compound & space group & functional & result \\
\hline
rhombohedral Al$_{2}$RhSe$_{5}$ & R$\bar{3}$m & r2SCAN+rVV10 & unit cell volume (hexagonal axes) 552.0 Å³; number of atoms in the cell 24; volume per atom 23.00 Å³ \\
FeSi2 & Cmce & r²SCAN & unit cell volume 586.6 Å³; number of atoms in the cell 48; volume per atom 12.22 Å³ \\